Computed values

Within r²SCAN, Ti<sub>2</sub>CN (R-3m, no. 166) is found to have a unit-cell volume (hexagonal axes) of 117.5 Å³ and a number of formula units Z of 3.
Ca<sub>2</sub>Cu<sub>3</sub> (P-3m1, no. 164) was studied in r²SCAN+rVV10, where its conventional cell volume equals 116.8 Å³ and its number of atoms in the cell equals 5.
Within SOGGA, Cd<sub>9</sub>Li (P4/mmm, no. 123) is found to have a unit cell volume (10 atoms) of 199.3 Å³ and a volume per atom of 19.93 Å³.
rocksalt HfN was studied in PBE, where its unit cell volume equals 92.53 Å³, its number of atoms in the cell equals 8 and its volume per atom equals 11.57 Å³.
Within r²SCAN, LaRuPO (P4/nmm, no. 129) is found to have a conventional cell volume (Z = 2) of 139.3 Å³.
Within r²SCAN, Zr3O (P6322) is found to have a cell volume V (Z = 2) of 143.7 Å³.
TiV<sub>2</sub>O<sub>4</sub> (Fd-3m, no. 227) was studied in r²SCAN, where its unit cell volume equals 607.6 Å³, its number of formula units Z equals 8 and its volume per atom equals 10.85 Å³.
Within EAM (force field), CoNi4 (I4/m) is found to have a unit cell volume (10 atoms) of 109.5 Å³.
Zr5TaSi4 (P4/m) was studied in PET-OMAD-S (machine-learned potential), where its unit cell volume (Z = 1) equals 177.2 Å³ and its volume per atom equals 17.73 Å³.
Within PBEsol, AuCdPb<sub>8</sub> (C222, no. 21) is found to have a cell volume V (Z = 2) of 578.3 Å³.
YPt<sub>2</sub>B (I-42d, no. 122) was studied in PBE, where its unit cell volume (16 atoms) equals 276.8 Å³.
SrPtO<sub>3</sub> (P6<sub>3</sub>/mmc, no. 194) was studied in PBEsol, where its volume of the conventional unit cell equals 138.4 Å³ and its number of atoms in the cell equals 10.